First-principles data

| Crystal | Symmetry | Method | Remark | Result |
|---|---|---|---|---|
| TaBe2B2 | No. 139 | r²SCAN | - | cell volume (Z = 2) 85.90 Å³ |
| RbK2V3Cl18 | No. 44 | SevenNet-0 (machine-learned potential) | - | cell volume 1498 Å³; number of formula units Z 2; volume per atom 31.20 Å³ |
| Y2GaInN4 | No. 166 | r²SCAN | - | cell volume (hexagonal axes) 306.7 Å³; number of formula units Z 3 |
| TiSiC2 | P3m1 | MACE-MPA-0 (machine-learned potential) | - | cell volume (4 atoms) 46.80 Å³ |
| rock-salt LuS | Fm-3m | PBE | - | cell volume (8 atoms) 156.7 Å³; volume per atom 19.59 Å³ |
| Y2Sc3S7 | No. 12 | r²SCAN | - | cell volume (Z = 2) 490.6 Å³ |
| FeNi2Ge | No. 123 | SevenNet-0 (machine-learned potential) | not the ground state | cell volume 46.70 Å³; number of atoms in the cell 4 |
| S | Cmcm | vdW-DF3-opt1 | - | cell volume 184.1 Å³; number of atoms in the cell 8 |